* Mg3NiO4 [Pm-3m, cubic], temperature: 300: Boltzmann equation in r²SCAN+U mean width of the phonons, as a share of their frequency, at 300 K by the Boltzmann equation in r2SCAN+U 0.85 %, share of the lattice thermal conductivity that is tunnelling between modes at 300 K by the Boltzmann equation in r2SCAN+U 1.59 %